Computed values

| formula | symmetry | system | method | remark | result |
|---|---|---|---|---|---|
| CaIn2O4 | Fd-3m | gap: HSE06, wavelength: 589, thickness: 500 | r2SCAN with independent particles and HSE06's gap, at long wavelengths | - | long-wave refractive index by independent particles 1.88; long-wave birefringence by independent particles 0.000 |
| magnesium vanadium fluoride (MgVF5) | C2/c | - | r2SCAN+U | - | energy above hull 36 meV/atom; density 3.29 g/cm³ |
| InAl2NP2 | P3m1 | - | PBE0 | - | calculated band gap 1.52 eV |
| Li2BaSiS4 | I-42m | - | r²SCAN | - | energy above hull 0.0 meV/atom; cohesive energy 4.31 eV/atom; density 2.90 g/cm³ |
| Ti-Ta-W compound TiTa2W3 | P2/m | - | MACE-MPA-0 (machine-learned potential) | - | lowest optical phonon at the zone centre (negative if imaginary) 92.09 cm⁻¹ |
| lanthanum iridium antimonide (La5Ir2Sb) | I4/mcm | - | r²SCAN | - | resistivity times mean free path along worst axis 45.7 ×10⁻¹⁶ Ω m²; spin polarisation of current -15 % |
| CuCo2(AsO4)2 | P-1 | - | r2SCAN+U | without LO-TO splitting | highest zone-center phonon 863 cm-1 |
| K2SeS2O6 | P2_1/c | - | r²SCAN | - | mean Bader charge (K) 0.90 e; mean Bader charge (Se) 0.01 e; mean Bader charge (S) 3.27 e; mean Bader charge (O) -1.39 e |